Calculated properties

At the r2SCAN level, Y4Rh5In (space group P4/mmm) shows an interband imaginary permittivity ε″ at 3 eV of 9.3 and an interband imaginary permittivity ε″ at 5 eV of 9.8. According to SOGGA, Ag2Sn3GeTe6 (space group C2/m, No. 12) (remark: doubtful: it includes the strain energy of another functional's geometry) has a formation energy per atom of -0.2 eV per atom.